Simulation summary

C4H12BrN (P4/nmm) was studied in r²SCAN+rVV10, where its splitting of the top two valence bands equals 0.00 eV.
Within r2SCAN meta-GGA, Cs2Pt(CO3)2 (C2/m) is found to have a splitting of the top two valence bands of 0.50 eV.
CaZrGe2O7 (C2) was studied in r2SCAN meta-GGA, where its splitting of the top two valence bands equals 0.12 eV.
Within r2SCAN meta-GGA, Cd4BeS5 (I-4) is found to have a splitting of the top two valence bands of 0.00 eV.
C5H8N2O2 (Pnma) was studied in r²SCAN+rVV10, where its splitting of the top two valence bands equals 0.00 eV.
K2TlInSe4 (I-4) was studied in r²SCAN+rVV10, where its splitting of the top two valence bands equals 0.73 eV.
Within r2SCAN meta-GGA, Ti4SnO10 (P-1) is found to have a splitting of the top two valence bands of 0.03 eV.
La2BiRhO6 (P21/c) was studied in r2SCAN meta-GGA, where its splitting of the top two valence bands equals 0.00 eV.
Within r²SCAN+rVV10, ordered BaTe0.75S0.25 (P2/c) is found to have a splitting of the top two valence bands of 0.00 eV.
Within r2SCAN meta-GGA, Ba5TiN4F2 (Amm2) is found to have a splitting of the top two valence bands of 0.00 eV.
Ba2OS (Cmc21) was studied in r²SCAN+rVV10, where its splitting of the top two valence bands equals 0.02 eV.
Within r²SCAN+rVV10, CsTl2CaCl5 (Immm) is found to have a splitting of the top two valence bands of 0.56 eV.
Within r2SCAN meta-GGA, TiMnPtAl (F-43m) is found to have a splitting of the top two valence bands of 0.00 eV.
Within r2SCAN meta-GGA, K2Hg(SeO3)2 (R-3m) is found to have a splitting of the top two valence bands of 0.00 eV.
CaRh2O4 (Fd-3m) was studied in r2SCAN meta-GGA, where its splitting of the top two valence bands equals 0.24 eV.
Within r²SCAN+rVV10, Fr2GaAlSe4 (C2) is found to have a splitting of the top two valence bands of 0.24 eV.
ordered CaTe0.8Se0.2 (Immm) was studied in r²SCAN+rVV10, where its splitting of the top two valence bands equals 0.03 eV.
Rb2Li2ZrO4 (C2/m) was studied in r2SCAN meta-GGA, where its splitting of the top two valence bands equals 0.17 eV.
Within r²SCAN+rVV10, Ac3SbN2 (Cmcm) is found to have a splitting of the top two valence bands of 0.11 eV.
Within r²SCAN+rVV10, C12H10N2O3 (P-1) is found to have a splitting of the top two valence bands of 0.12 eV.
Fr2RbBr3 (P-3m1) was studied in r²SCAN+rVV10, where its splitting of the top two valence bands equals 0.00 eV.
Ca6N3Br2Cl (P-3m1) was studied in r2SCAN meta-GGA, where its splitting of the top two valence bands equals 0.00 eV.
Cs2AgScI6 (Fm-3m) was studied in r²SCAN+rVV10, where its splitting of the top two valence bands equals 0.00 eV.
Within r2SCAN meta-GGA, Ag3AsSe3 (R3c) is found to have a splitting of the top two valence bands of 1.19 eV.